DFT results

tetragonal LaRh₂Si₂ in I4/mmm; DFT-PBEsol; N(E) within ~0.2 eV of E_F 0.522 states/eV per atom; unscreened plasma energy averaged over polarisation directions 4.018 eV; free-carrier plasma energy in the ab plane 3.457 eV; intraband plasma energy for polarisation parallel to the c axis 4.953 eV; ⟨ρλ⟩ (orientational average) 14.36 10⁻¹⁶ Ω m²; ab-plane ρ × λ 17.08 10⁻¹⁶ Ω m²